TiP2Se6 (R3) by r2SCAN+rVV10 → Pugh ratio (K/G) 1.44, P-wave velocity VP 3.02 km/s, transverse sound velocity 1.81 km/s, average elastic wave velocity vm 2.00 km/s, TD 202 K, minimum lattice thermal conductivity 0.42 W/(m·K)